Calculated properties

[r2SCAN] fluorite-type SrBr2(211) slab: surface energy γ = 0.29 J m-2
[r2SCAN] Ca8Ti7SiO24(11-3) slab (No. 2): surface energy γ = 1.18 J m-2
[PBEsol] Ni2Sn(11-20) slab (No. 194), no spin: surface energy γ = 1.29 J m-2
[r2SCAN] Nb3Co3C (Fd-3m), (110) surface: surface energy γ = 2.63 J m-2
[r²SCAN+rVV10] HfSn2S4 (Pbam), (210) surface: surface energy γ = 0.20 J m-2
[r2SCAN] Ti10OsSb5 (I422), (411) surface: surface energy γ = 1.56 J m-2
[r2SCAN] BaInGeF(100) slab (No. 129): surface energy γ = 0.60 J m-2
[r²SCAN+SOC] Ca3Zn2Ge4(110) slab (No. 12), 11.7 Å film (remark: doubtful: it includes the strain energy of another functional's geometry): surface energy γ = 0.79 J m-2